DFT results

Compound; Symmetry; System; Theory; Result; experimental value
stannous chlorofluoride; Pnma; -; r2SCAN+rVV10; formation energy from the elements -1.9 eV/atom; -
Na2H2Te; C2/c; -; evGW0@r2SCAN; theoretical minimum direct band gap 4.942 eV; -
Ni2Sc3Sn4; C2/m; -; DFT-r2SCAN; "plasma energy ħω_p 2.88 eV; Fermi velocity v_F (rms) 3.53 ×10⁵ m/s; product of electrical resistivity ρ and carrier mean free path λ 22.7 ×10⁻¹⁶ Ω m²; lowest Drude plasma frequency 1.83 eV; highest plasma frequency ω_p in any direction 3.50 eV; ρλ product along the best axis 15.9 ×10⁻¹⁶ Ω m²"; -
scandium carbodiimide (01-12) surface; R-3c; -; DFT-r2SCAN; surface ionization energy 6.6 eV; -
Mg2S3Sc2Te2; P-3m1; keeping the Mg2Al2S3Te2 lattice; HSE06+D3; theoretical electronic band gap 2.1 eV; -
K2NpS6Sc2; C2/m; -; r2SCAN+rVV10; largest sphere-integrated spin magnetic moment 2.91 Bohr magnetons; -
m-zirconium(IV) oxide; -; pair made of a Ga atom occupying a Zr lattice site and a C atom occupying an O lattice site (GaZr–CO); PBE0; "triple donor level (+3/+2) above E_v 3.52 eV; double donor level (+2/+1) above E_v 3.57 eV; transition level (+1/-3) above E_v 3.84 eV"; -
ScSe2; C2/m; As atom occupying a Se lattice site (AsSe), 4i Wyckoff site with reduced coordinates (0.46, 0, 0.79); r2SCAN with HSE06 band edges; "donor level (+1/0) above E_v 0.08 eV; donor level (+1/0) below E_c 0.82 eV; acceptor level (0/-1) above E_v 0.59 eV; acceptor level (0/-1) below E_c 0.31 eV"; -
CaGeO5Ti; C2/c; -; DFT-r2SCAN; "crystal density 4.13 g cm⁻³; energy relative to competing phases -16 meV atom⁻¹; E_coh per atom 5.97 eV/atom"; -
AuCTi2; P63/mmc; -; DFT-r2SCAN; "C11 268 GPa; C12 142 GPa; C13 100 GPa; C33 326 GPa; C44 55.4 GPa"; -
TbMg3; Fm-3m; -; DFT-r2SCAN; "5d orbital population per Tb atom (occupied states) 3.2; terbium 5d band centre (filled states only, Fermi level at zero) -1.43 eV"; -
GeOsTi; Ima2; -; DFT-r2SCAN; "plasma energy ħω_p 1.57 eV; Fermi velocity v_F (rms) 2.28 ×10⁵ m/s; product of electrical resistivity ρ and carrier mean free path λ 50.7 ×10⁻¹⁶ Ω m²; lowest Drude plasma frequency 1.19 eV; highest plasma frequency ω_p in any direction 2.05 eV; ρλ product along the best axis 31.1 ×10⁻¹⁶ Ω m²"; -
Ir (001)/SnO2 (100); -; -; r2SCAN+rVV10; separation between the metal and substrate slabs 1.58 angstrom; -
InGaAs2 (110)/TiGe2 interface; -; -; DFT-r2SCAN; interfacial energy 0.772 J/m2; -
Br3CsF6Rb2; C2/m; -; DFT-PBEsol; electron effective mass m* 1.10 m0; -
L12-ordered CoPt3; -; uniaxially strained by -0.5% along [001]; WC; "density of states N(E) averaged over approximately E_F ± 0.2 eV 1.375 states/eV per atom; Fermi-surface average of v_F 3.341 10⁵ m/s; spin polarisation near the Fermi level -39.62 %; largest atomic spin magnetic moment 1.871 Bohr magnetons; magnetocrystalline anisotropy energy E_MCA (positive favors an easy axis) -0.027 meV atom⁻¹; K_u -0.306 MJ/m³"; "Co0.25Pt0.75 (alloy, disordered fcc, Fm-3m): magnetic anisotropy constant = 0.25 MJ/m³ (perpendicular anisotropy energy, (111)-textured 200 Å-class film grown at 200 °C on Pt underlayer); unstrained CoPt3 (L1_2 ordered, Pm-3m): ordered moment = 1.64 μB (for Co, bulk, chemically ordered, polarized neutron scattering)"